First-principles data

formula; symmetry; case; functional; electronic heat capacity coefficient γ [mJ/(mol K²)]
Gd₂CuO₄ (gadolinium copper oxide); I4/mmm, #139; -2.4% uniaxial strain along [100]; PBEsol+DMFT; 3.451
intermetallic TiFe₂Zn; P4/mmm, #123; on the lattice of TiFe2Cd; PBEsol+DMFT; 67.16